Y2Pd2Pb (P4/mbm, No. 127) | r2SCAN | unit cell volume 225.1 Å³ | number of atoms in the cell 10